Computed values

spinel CuRh2S4 (Fd-3m)
functional: r2SCAN
root-mean-square displacement of Cu along one axis at 0 K: 0.046 Å
root-mean-square displacement of Rh along one axis at 0 K: 0.035 Å
root-mean-square displacement of S along one axis at 0 K: 0.046 Å

ScNiAl₂ (Cmcm)
functional: r2SCAN
root-mean-square displacement of Sc along one axis at 0 K: 0.046 Å
root-mean-square displacement of Ni along one axis at 0 K: 0.041 Å
root-mean-square displacement of Al along one axis at 0 K: 0.050 Å